Experimentally, Cu2OCl2 (Fddd) has a density of 4.08 g/cm³. With DFT (r2SCAN), we obtain for Cu2OCl2 (Fddd) a modulus of rigidity (G) of 13.6 GPa, a Young's modulus of elasticity of 36.6 GPa, a transverse contraction ratio of 0.35, a density of 4.03 g/cc, an incompressibility K of 30.3 GPa and a universal elastic anisotropy index of 8.0.
With r2SCAN+rVV10, we obtain for Th<sub>2</sub>PdSi<sub>3</sub> (Fmmm) a modulus of rigidity (G) of 76 GPa and a Young's modulus of elasticity of 192 GPa.
With DFT (r2SCAN), we obtain for Sr<sub>2</sub>Pt<sub>3</sub>AlSi<sub>4</sub> (P-4m2) a modulus of rigidity (G) of 50.1 GPa, a Young's modulus of elasticity of 132 GPa, a transverse contraction ratio of 0.31, a density of 8.09 g/cc, an incompressibility K of 117 GPa and a universal elastic anisotropy index of 0.29.
With DFT (r2SCAN), we obtain for YSc<sub>2</sub>GaC (P4/mmm) a modulus of rigidity (G) of 83.0 GPa, a Young's modulus of elasticity of 194 GPa, a transverse contraction ratio of 0.17, a density of 4.43 g/cc, an incompressibility K of 98.1 GPa and a universal elastic anisotropy index of 0.10.
With DFT (r2SCAN), we obtain for Y<sub>5</sub>Ni<sub>2</sub>Bi (I4/mcm) a modulus of rigidity (G) of 22.2 GPa, a Young's modulus of elasticity of 59.5 GPa, a transverse contraction ratio of 0.34, a density of 6.39 g/cc, an incompressibility K of 62.6 GPa and a universal elastic anisotropy index of 0.73.
Calculations on Ag2FeAlO4 (P-3m1) with r2SCAN+U yield a modulus of rigidity (G) of 49.8 GPa, a Young's modulus of elasticity of 135 GPa, a transverse contraction ratio of 0.36, a density of 6.42 g/cc, an incompressibility K of 156 GPa and a universal elastic anisotropy index of 7.4.
Calculations on Yb<sub>2</sub>Pd<sub>2</sub>In (P4/mbm) with DFT (r2SCAN) yield a modulus of rigidity (G) of 30.8 GPa, a Young's modulus of elasticity of 81.6 GPa, a transverse contraction ratio of 0.32, a density of 10.3 g/cc, an incompressibility K of 76.6 GPa and a universal elastic anisotropy index of 0.57.
With DFT (PBEsol), we obtain for Y<sub>6</sub>Ga<sub>2</sub>N (Fm-3m) a modulus of rigidity (G) of 45.5 GPa and a Young's modulus of elasticity of 112 GPa.
With DFT (r2SCAN), we obtain for HfTa<sub>2</sub>N<sub>2</sub> (R-3m) a modulus of rigidity (G) of 89 GPa and a Young's modulus of elasticity of 241 GPa.
Calculations on LaPd<sub>2</sub>Al<sub>3</sub> (P6/mmm) with DFT (r2SCAN) yield a modulus of rigidity (G) of 56.8 GPa, a Young's modulus of elasticity of 146 GPa, a transverse contraction ratio of 0.28, a density of 6.44 g/cc, an incompressibility K of 113 GPa and a universal elastic anisotropy index of 0.03.
Calculations on Mg<sub>12</sub>In<sub>6</sub>Al (R-3) with DFT (r2SCAN) yield a modulus of rigidity (G) of 10.7 GPa, a Young's modulus of elasticity of 29.6 GPa, a transverse contraction ratio of 0.38, a density of 3.75 g/cc, an incompressibility K of 40.3 GPa and a universal elastic anisotropy index of 3.9.
With DFT (r2SCAN), we obtain for Ti<sub>3</sub>PN<sub>2</sub> (P6<sub>3</sub>/mmc) a modulus of rigidity (G) of 134 GPa, a Young's modulus of elasticity of 337 GPa, a transverse contraction ratio of 0.26, a density of 5.01 g/cc, an incompressibility K of 228 GPa and a universal elastic anisotropy index of 0.23.